{"compound": "Ba2NBr", "space_group": "R-3m", "method": "HSE06@PBE", "calculated band gap [eV]": 2.1}
{"compound": "CrH4V", "space_group": "P4/mmm", "method": "r2SCAN", "largest atomic moment [μB]": 2.15, "magnetisation [T]": 0.00, "size of the spin polarisation at Fermi level [%]": 0.0}
{"compound": "hexagonal GaP", "system": "-0.8% uniaxial strain along [0001]", "method": "PBEsol", "remark": "doubtful", "static dielectric constant": 12, "experiment": "unstrained GaP (zincblende, F-43m): static permittivity = 11.1 (298 K)"}
{"compound": "FeTiO3", "space_group": "P1", "method": "r2SCAN+U", "remark": "the magnetic order is undecided", "largest atomic moment [μB]": 3.38, "magnetisation [T]": 0.44, "lead of parallel spins over the best other order [meV per magnetic atom]": -22.3, "experiment": "FeTiO3 (R-3): ordered moment = 4 μB (for Fe, approximate, neutron diffraction)"}
{"compound": "Ca2MnNbO6", "space_group": "P21/c", "method": "PBE", "largest atomic moment [μB]": 3.12, "magnetisation [T]": 0.00, "size of the spin polarisation at Fermi level [%]": 0.0, "lead of parallel spins over the best other order [meV per magnetic atom]": -6}
{"compound": "CaZn", "space_group": "Pm-3m", "method": "r2SCAN", "resistivity at 300 K of a square wire 8 nm wide in r2SCAN [μΩ cm]": 21.1}
{"compound": "alpha-F4Mn", "method": "HSE06", "volume [Å³/atom]": 13}
{"compound": "Ba2K4Na6O7", "space_group": "P-3m1", "method": "r2SCAN", "formation energy [eV/atom]": -1.6}
{"compound": "Cu2La2O2SSe", "space_group": "P4mm", "method": "HSE06, of the electrons alone, at long wavelengths", "birefringence": 0.163, "refractive index": 2.489}
{"compound": "Cs3H3Pt", "space_group": "P4/mmm", "method": "r2SCAN+rVV10", "magnetic moment [μB/atom]": 0.0}
{"compound": "B6LiS3", "space_group": "R-3", "method": "PBE", "volume [Å³/atom]": 12}
{"compound": "Lu2O8PV", "space_group": "I-4m2", "method": "WC", "remark": "doubtful: it includes the strain energy of another functional's geometry", "formation energy [eV/atom]": -3.1}